## Pd2SbTe2 (space group P63/mmc)
r2SCAN+rVV10 results
resistivity times mean free path along worst axis: 16.4 ×10⁻¹⁶ Ω m²

## chalcopyrite zinc germanium arsenide, pressure: 0.5 GPa
PBEsol results
shear modulus (Hill average): 40.22 GPa
Young's modulus (Hill average): 101.4 GPa
elastic constant C11: 107.2 GPa
elastic constant C12: 52.54 GPa
elastic constant C13: 52.64 GPa

## F1 In1 Nb1 O2 (space group P4/mmm)
r2SCAN results
net moment: 0.00 μB per atom

## barium tetratitanate (space group Pmmn)
revPBE results
energy of formation: -2.93 eV per atom